Computed values

Calculations on chalcopyrite CdGeAs2 (I-42d) with MACE-MPA-0 (machine-learned potential) yield a unit cell volume of 421.4 Å³ and a number of formula units Z of 4.
Calculations on Al$_{2}$SnO$_{4}$ (Ama2) with HSEsol yield a unit cell volume of 384.2 Å³ and a number of atoms in the cell of 28.
With r2SCAN, we obtain for sodium silanide (NaSiH$_{3}$) (R3m) a unit cell volume (hexagonal axes) of 266.6 Å³ and a number of formula units Z of 3.
With PBE, we obtain for K2PtCl6-type rubidium hafnium chloride a unit cell volume of 1129 Å³, a number of atoms in the cell of 36 and a volume per atom of 31.37 Å³.
Calculations on Pt$_{2}$In$_{3}$ (P$\bar{3}$m1) with MACE-MPA-0 (machine-learned potential) yield a unit cell volume (5 atoms) of 103.3 Å³.
With r²SCAN+rVV10, we obtain for Pb$_{2}$Au$_{4}$O$_{8}$(O$_{2}$) (C2/m) a unit cell volume (32 atoms) of 559.7 Å³ and a volume per atom of 17.49 Å³.
Calculations on IrZn$_{15}$ (P$\bar{6}$m2) with r2SCAN yield a unit cell volume of 222.6 Å³ and a number of atoms in the cell of 16.
With r2SCAN, we obtain for CsCl-type AuLi a unit cell volume (Z = 1) of 29.69 Å³ and a volume per atom of 14.85 Å³.
With PBE, we obtain for SrCaTi$_{2}$O$_{6}$ (Fm$\bar{3}$m) a unit cell volume of 480.4 Å³, a number of formula units Z of 4 and a volume per atom of 12.01 Å³.
Calculations on potassium germanium iodide (KGeI$_{3}$) (R3m) with r2SCAN yield a unit cell volume (hexagonal axes) of 658.9 Å³ and a number of atoms in the cell of 15.
With PBE, we obtain for La11Co4Tl4In5 (Cmmm) a unit cell volume (Z = 2) of 1321 Å³.
With PET-OMat-S (machine-learned potential), we obtain for HfNbAs$_{4}$ (Cm) a unit cell volume (12 atoms) of 232.2 Å³.